Calculated properties

| Compound | Symmetry | Case | Theory | Remark | Result |
|---|---|---|---|---|---|
| SrCo(CO3)2 | #2 | - | r2SCAN+U | has imaginary modes | most imaginary phonon frequency -19 cm-1; highest phonon frequency 1552 cm-1; highest longitudinal phonon frequency at gamma 1552 cm-1 |
| Mo3As5 | #6 | - | r2SCAN+rVV10 | - | formation energy -0.25 eV per atom |
| RbLaS2 | #166 | - | r2SCAN+rVV10 shifted to the HSE06 gap | - | refractive index at 589 nm (across c) 2.26; refractive index at 589 nm (along c) 2.13 |
| C10H10CoN12O2 | #14 | - | r2SCAN+rVV10 shifted to the HSE06 gap | - | refractive index at long wavelengths 1.78; electronic permittivity 3.16; refractive index at 589 nm 1.82; birefringence at long wavelengths 0.441; birefringence at 589 nm 0.480; Abbe number 26 |
| Mg2Rh3In (010) surface | #65 | t_film = 13.2 Å | r²SCAN | - | surface energy 1.81 J/m² |
| Ru3B | #182 | - | r²SCAN | - | volume 12.3 Å³ per atom |
| TiTaMn | - | (110) film, about 11 Å thick, with V for the outermost Mn | GGA-PBEsol | - | work function 4.82 eV |
| Ba3Mg3Sb2AsH3 | #146 | - | PET-MAD-S 1.6 (machine-learned potential) | - | formation energy -0.94 eV per atom |